Q: What does r2SCAN+rVV10 and r2SCAN give for Y₄AgBiS₈ (R3m)?
A: The mean energy of the longitudinal polar phonons is 35 meV.